{"compound": "La2ZnTi2O8", "space_group": "P-4m2", "system": "at 600 K", "method": "r2SCAN", "cubic anharmonic force as a percentage of the harmonic force at classical thermal displacements": 21, "four-phonon percentage of the total scattering rate of heat-carrying phonons": 12, "coherences' conductivity κ_C as a percentage of total lattice thermal conductivity": 21}
{"compound": "rhombohedral NaZr2P3O12", "space_group": "No. 167", "system": "at 300 K", "method": "r2SCAN", "cubic anharmonic force as a percentage of the harmonic force at classical thermal displacements": 13}
{"compound": "orthorhombic FeNaF3", "space_group": "No. 63", "system": "at 300 K", "method": "r2SCAN+U", "cubic anharmonic force as a percentage of the harmonic force at classical thermal displacements": 24, "four-phonon percentage of the total scattering rate of heat-carrying phonons": 18, "coherences' conductivity κ_C as a percentage of total lattice thermal conductivity": 24}
{"compound": "rhombohedral RuLiF6", "space_group": "No. 148", "system": "at 300 K", "method": "r2SCAN", "cubic anharmonic force as a percentage of the harmonic force at classical thermal displacements": 18, "four-phonon percentage of the total scattering rate of heat-carrying phonons": 21, "coherences' conductivity κ_C as a percentage of total lattice thermal conductivity": 17}